{"compound": "LiHf2AsS3", "space_group": "P2_1/m, no. 11", "method": "DFT-r2SCAN", "magnetic moment [μB per atom]": 0.00}
{"compound": "ZrReB", "space_group": "P-62m, no. 189", "method": "DFT-r2SCAN", "magnetic moment [μB per atom]": 0.00}
{"compound": "Cs2CoS2", "space_group": "Ibam", "method": "DFT-r2SCAN", "magnetic moment [μB per atom]": 0.00}
{"compound": "Ru5B2P", "space_group": "I4/mcm, no. 140", "method": "DFT-r2SCAN", "magnetic moment [μB per atom]": 0.00}
{"compound": "Hf3Zr3TcSb2", "space_group": "P-62m, no. 189", "method": "DFT-PBEsol", "magnetic moment [μB per atom]": 0.00}
{"compound": "PbGe4Se5", "space_group": "P3m1, no. 156", "method": "vdW-DF3-opt2", "magnetic moment [μB per atom]": 0.00}
{"compound": "Sc2Pd2Pb", "space_group": "P4/mbm, no. 127", "method": "DFT-PBEsol", "magnetic moment [μB per atom]": 0.00}
{"compound": "Na4AsH", "space_group": "Cmc2_1, no. 36", "method": "DFT-r2SCAN", "magnetic moment [μB per atom]": 0.00}
{"compound": "KBiHf2O6", "space_group": "Pmc2_1, no. 26", "method": "DFT-PBE", "magnetic moment [μB per atom]": 0.00}
{"compound": "LiZnP", "space_group": "F-43m", "method": "DFT-r2SCAN", "magnetic moment [μB per atom]": 0.00}
{"compound": "NaAgAl", "space_group": "Cmcm, no. 63", "method": "DFT-r2SCAN", "magnetic moment [μB per atom]": 0.00}
{"compound": "CsIr2O6", "space_group": "Fd-3m, no. 227", "method": "DFT-PBE", "magnetic moment [μB per atom]": 0.10}
{"compound": "NaAg2RhF6", "space_group": "Fm-3m, no. 225", "method": "DFT-r2SCAN", "magnetic moment [μB per atom]": 0.00}
{"compound": "AgBiTe3", "space_group": "R3m, no. 160", "method": "DFT-PBEsol", "magnetic moment [μB per atom]": 0.00}
{"compound": "Ca2SnTe2I2", "space_group": "R-3m, no. 166", "method": "DFT-PBE", "magnetic moment [μB per atom]": 0.00}
{"compound": "RbCuO", "space_group": "Cmcm, no. 63", "method": "DFT-PBE", "magnetic moment [μB per atom]": 0.00}